First-principles data

monoclinic SnSi3O8 [C2, no. 5] | DFT (PBEsol) | conventional cell volume (24 atoms): 375.3 Å³
monoclinic Al2Ti2O7 [C2/c, no. 15] | rigid-ion Morse (force field) | conventional cell volume: 529.6 Å³ | number of formula units Z: 4 | volume per atom: 12.04 Å³
hexagonal Ag5In [P-62m, no. 189] | hybrid DFT (HSE06) | conventional cell volume: 109.9 Å³ | number of formula units Z: 1
tetragonal lutetium tantalate (LuTaO4) [P-4m2, no. 115] | DFT (r2SCAN) | conventional cell volume (6 atoms): 66.02 Å³ | volume per atom: 11.00 Å³
cubic Ac3InN [Pm-3m, no. 221] | DFT (PBEsol) | conventional cell volume (5 atoms): 146.9 Å³
orthorhombic Ag2FeSnS4 [Fmm2, no. 42] | hybrid DFT (HSE06) | conventional cell volume: 747.4 Å³ | number of atoms in the cell: 32
rhombohedral chromium germanium telluride (CrGeTe3) [R-3, no. 148] | DFT (r2SCAN) | conventional cell volume (hexagonal axes): 895.5 Å³ | number of atoms in the cell: 30
C49 zirconium disilicide | DFT (PBE) | conventional cell volume: 201.6 Å³ | number of atoms in the cell: 12
orthorhombic Nb3W3Mo2 [Cmm2, no. 35] | hybrid DFT (HSE06) | conventional cell volume (16 atoms): 261.4 Å³
ZnHfO3 [R3c] | DFT (r2SCAN) | conventional cell volume (hexagonal axes): 346.2 Å³ | number of formula units Z: 6 | volume per atom: 11.54 Å³
TaNbSnO6 [C2] | PBEsol0+SOC | conventional cell volume (Z = 4): 454.1 Å³
triclinic SrAgI3Br3 [P1, no. 1] | DFT (PBEsol) | conventional cell volume (8 atoms): 318.9 Å³ | volume per atom: 39.87 Å³